* Ag1 Sn1 Sr2 in P4/mmm, No. 123: r2SCAN V$_{zz}$(Sr) -3.89 ×10²¹ V/m², Sr-site field-gradient asymmetry parameter 0.44, magnitude of C$_{Q}$(Sr) 28.7 MHz, highest nuclear quadrupole resonance frequency of strontium 4.70 MHz, V$_{zz}$(Ag) -2.21 ×10²¹ V/m², Ag-site field-gradient asymmetry parameter 0.00
* RbUO$_{2}$(NO$_{3}$)$_{3}$ (rubidium uranyl nitrate) in R$\bar{3}$c, No. 167: r2SCAN V$_{zz}$(N) 0.73 ×10²¹ V/m², N-site field-gradient asymmetry parameter 0.03, magnitude of C$_{Q}$(N) 0.362 MHz, highest nuclear quadrupole resonance frequency of nitrogen 0.275 MHz
* Ni5 Pd2 Pt5 in C2/m, No. 12: r2SCAN V$_{zz}$(Pd) -0.95 ×10²¹ V/m², Pd-site field-gradient asymmetry parameter 0.92, magnitude of C$_{Q}$(Pd) 15.2 MHz, highest nuclear quadrupole resonance frequency of palladium 4.08 MHz
* ScZn2Sn2 in Cmcm: r2SCAN V$_{zz}$(Sc) 0.08 ×10²¹ V/m², Sc-site field-gradient asymmetry parameter 0.22, magnitude of C$_{Q}$(Sc) 0.425 MHz, highest nuclear quadrupole resonance frequency of scandium 0.091 MHz
* I1 Se1 Zr1 in Pmmn, No. 59: r²SCAN+rVV10 V$_{zz}$(Zr) -2.41 ×10²¹ V/m², Zr-site field-gradient asymmetry parameter 0.49, magnitude of C$_{Q}$(Zr) 10.2 MHz, highest nuclear quadrupole resonance frequency of zirconium 2.94 MHz, V$_{zz}$(Se) -0.69 ×10²¹ V/m², Se-site field-gradient asymmetry parameter 0.67
* Li5MnN4 in Pmmn: r2SCAN V$_{zz}$(Mn) 1.73 ×10²¹ V/m², Mn-site field-gradient asymmetry parameter 0.60, magnitude of C$_{Q}$(Mn) 13.8 MHz, highest nuclear quadrupole resonance frequency of manganese 3.90 MHz
* Ga12 Pd6 Sr1 in R$\bar{3}$m, No. 166: r2SCAN V$_{zz}$(Sr) -3.00 ×10²¹ V/m², Sr-site field-gradient asymmetry parameter 0.00, magnitude of C$_{Q}$(Sr) 22.1 MHz, highest nuclear quadrupole resonance frequency of strontium 3.68 MHz, V$_{zz}$(Pd) 0.95 ×10²¹ V/m², Pd-site field-gradient asymmetry parameter 0.62
* Al1 Ba4 Bi8 in Pmm2, No. 25: r²SCAN+rVV10 V$_{zz}$(Al) 0.77 ×10²¹ V/m², Al-site field-gradient asymmetry parameter 0.74, magnitude of C$_{Q}$(Al) 2.73 MHz, highest nuclear quadrupole resonance frequency of aluminum 0.754 MHz
* Ir1 Rh1 V1 W1 in I$\bar{4}$m2, No. 119: r2SCAN V$_{zz}$(Rh) 2.55 ×10²¹ V/m², Rh-site field-gradient asymmetry parameter 0.00
* Al3 Hf3 Pd2 Rh1 in P$\bar{6}$2m, No. 189: r2SCAN V$_{zz}$(Pd) -8.43 ×10²¹ V/m², Pd-site field-gradient asymmetry parameter 0.00, magnitude of C$_{Q}$(Pd) 134 MHz, highest nuclear quadrupole resonance frequency of palladium 40.3 MHz, V$_{zz}$(Al) -1.21 ×10²¹ V/m², Al-site field-gradient asymmetry parameter 0.75
* B2 Gd1 Ru2 in Fddd, No. 70: r2SCAN V$_{zz}$(Gd) -9.00 ×10²¹ V/m², Gd-site field-gradient asymmetry parameter 0.53, magnitude of C$_{Q}$(Gd) 276 MHz, highest nuclear quadrupole resonance frequency of gadolinium 145 MHz, V$_{zz}$(Ru) 11.3 ×10²¹ V/m², Ru-site field-gradient asymmetry parameter 0.67
* Nb1 Ta1 Ti3 in C2/m, No. 12: r2SCAN V$_{zz}$(Ta) 2.23 ×10²¹ V/m², Ta-site field-gradient asymmetry parameter 0.09, magnitude of C$_{Q}$(Ta) 171 MHz, highest nuclear quadrupole resonance frequency of tantalum 36.6 MHz, V$_{zz}$(Nb) 4.87 ×10²¹ V/m², Nb-site field-gradient asymmetry parameter 0.46
* Fe2 S2 Tl1 in Cmcm, No. 63: r2SCAN V$_{zz}$(Tl) -0.77 ×10²¹ V/m², Tl-site field-gradient asymmetry parameter 0.93, V$_{zz}$(Fe) -2.67 ×10²¹ V/m², Fe-site field-gradient asymmetry parameter 0.14
* F6 Li1 Mo1 Tl2 in Fm$\bar{3}$m, No. 225: r²SCAN+U V$_{zz}$(Li) 0.00 ×10²¹ V/m², V$_{zz}$(Tl) 0.00 ×10²¹ V/m², V$_{zz}$(Mo) 0.00 ×10²¹ V/m², V$_{zz}$(F) 7.27 ×10²¹ V/m², F-site field-gradient asymmetry parameter 0.00
* In1 Ir2 La2 in P4/mbm, No. 127: r2SCAN V$_{zz}$(La) -11.1 ×10²¹ V/m², magnitude of C$_{Q}$(La) 55.2 MHz, highest nuclear quadrupole resonance frequency of lanthanum 11.7 MHz, V$_{zz}$(In) 4.64 ×10²¹ V/m², In-site field-gradient asymmetry parameter 0.00
* Br5 Rb1 Tl2 Zn1 in I4/mcm, No. 140: r²SCAN+rVV10 V$_{zz}$(Zn) -1.18 ×10²¹ V/m², Zn-site field-gradient asymmetry parameter 0.00, magnitude of C$_{Q}$(Zn) 3.48 MHz, highest nuclear quadrupole resonance frequency of zinc 1.04 MHz